Cu2FeI4 (I-42m) was studied in r2SCAN, where its maximum zone-centre phonon frequency ω_max of the modelled cell equals 203.1 1/cm and its maximum site-projected spin moment equals 3.454 Bohr magnetons. BaAg2GeTeS3 (P1) was studied in r2SCAN+rVV10 shifted to the HSE06 gap, where its index of refraction at 589 nm along a principal axis tilted 30° from a equals 2.66, its index of refraction at 589 nm along a principal axis tilted 18° from b equals 2.86 and its refractive index n for 589 nm light polarised at 50° to the c axis equals 2.96. CrLu3Mg2S8 (R-3m, no. 166) was studied in r2SCAN, where its net magnetic moment μ equals 0.00 μB per atom. melt-quenched amorphous Al2O3-TiO2 (molar ratio 40.8:59.2) was studied in r2SCAN+rVV10 (remark: a learned potential made the glass), where its electronic dielectric constant equals 3.94 and its static permittivity ε_s equals 16.6.